DFT results

At the r2SCAN+U level, SrMn3O6 in No. 9 shows a spontaneous polarisation of 50.6 μC/cm² and a switching barrier upper bound of 49.2 meV/atom. At the r²SCAN level, Y2MnS4 in No. 36 shows a spontaneous polarisation of 14.1 μC/cm², a switching barrier upper bound of 14.2 meV/atom, a polar well depth upper bound of 14.2 meV/atom, an ideal switching field upper bound of 13.5 MV/cm and a non-polar reference's energy above the crystal of 14.2 meV/atom. At the r2SCAN+U level, lithium manganate(V) (Li3MnO4) in No. 31 shows a spontaneous polarisation of 90.4 μC/cm² and a switching barrier upper bound of 47.3 meV/atom. According to r²SCAN, Bi3In4S10 in No. 2 has a spontaneous polarisation of 0.0 μC/cm².